Simulation summary

[r2SCAN] Ag2AuIn (P4/mmm, No. 123): cell volume (Z = 1) = 73.73 Å³, volume per atom = 18.43 Å³
[r2SCAN] TaTi2NbAl4 (I4/mmm, No. 139): unit cell volume = 785.0 Å³, number of formula units Z = 6, volume per atom = 16.36 Å³
[r2SCAN] YCu4Al2 (I4/mmm, No. 139): cell volume V = 206.1 Å³, number of atoms in the cell = 14
[r2SCAN] CaAs4 (P21/c, No. 14): cell volume = 272.9 Å³, number of formula units Z = 2
[optB88-vdW] AlAs (aluminum arsenide): unit cell volume (Z = 4) = 191.4 Å³
[r2SCAN+D4] NbSI3 (Pna21, No. 33): volume of the unit cell = 799.0 Å³, number of atoms in the cell = 20
[PET-OMAD-S (machine-learned potential)] Sr2Al2Si2P3N3 (P1, No. 1): volume of the unit cell = 200.6 Å³, number of atoms in the cell = 12
[PBEsol] Sc2Rh4CuPtB2 (I4/mmm, No. 139): unit cell volume (Z = 2) = 270.5 Å³
[r2SCAN+rVV10] Lu2NI2F (P-4m2, No. 115): unit-cell volume (Z = 1) = 136.9 Å³
[PET-MAD-S 1.6 (machine-learned potential)] Hf2N2Se (Immm, No. 71): cell volume (Z = 2) = 175.1 Å³
[r2SCAN] PtSi15B8P8 (C2, No. 5): cell volume = 976.6 Å³, number of atoms in the cell = 64, volume per atom = 15.26 Å³
[PBEsol] marcasite-type ruthenium diarsenide: unit cell volume = 99.44 Å³, number of atoms in the cell = 6
[r2SCAN] zinc aluminate spinel: unit-cell volume = 527.5 Å³, number of formula units Z = 8, volume per atom = 9.420 Å³
[MACE-MPA-0 (machine-learned potential)] MoMn5Ir2 (Amm2, No. 38): unit cell volume (16 atoms) = 203.9 Å³
[PBEsol] Hg4SSe3 (Amm2): unit cell volume = 450.8 Å³, number of atoms in the cell = 16
[PBEsol] VCr (Pm-3m, No. 221): unit-cell volume (2 atoms) = 23.80 Å³
[LDA] In6P3Sb2As (C2/m): unit-cell volume (Z = 2) = 543.0 Å³
[SevenNet-l3i5 (machine-learned potential)] ZrO2 (Pca21): unit-cell volume = 141.7 Å³, number of atoms in the cell = 12
[PET-MAD-S 1.6+D3(BJ) (machine-learned potential)] C11H24Cl6Tl2Te2 (P-1): unit cell volume (90 atoms) = 1247 Å³
[r2SCAN+rVV10] RbNaTlSb (R3m, No. 160): unit cell volume (hexagonal axes) = 437.9 Å³, number of formula units Z = 3
[r2SCANh] SrGa2O4 (P63): unit-cell volume (56 atoms) = 803.0 Å³, volume per atom = 14.34 Å³
[r2SCAN+rVV10] Bi2CdO2Se2 (P42/nmc): unit cell volume = 288.1 Å³, number of formula units Z = 2
[PET-MAD-S 1.6+D3(BJ) (machine-learned potential)] ordered Sn0.5Ge0.5SSe (C2/m, No. 12): unit cell volume (12 atoms) = 278.7 Å³
[r2SCAN] BaAg2TiS4 (I222, No. 23): cell volume V = 386.4 Å³, number of atoms in the cell = 16, volume per atom = 24.15 Å³